Ga3AlO6 (R-3); DFT-r2SCAN; depth of the in-gap state of the self-trapped hole 2.06 eV; EST (hole) 0.72 eV
TlDy₁₅O₂₃(O₂) (P1); DFT-r2SCAN; depth of the in-gap state of the self-trapped hole 2.52 eV; EST (hole) 1.20 eV
ε-Ag2V4O11 (C2/m); DFT-r2SCAN; depth of the in-gap state of the self-trapped hole 0.84 eV; EST (hole) 0.36 eV; O-centered hole polaron level depth 0.00 eV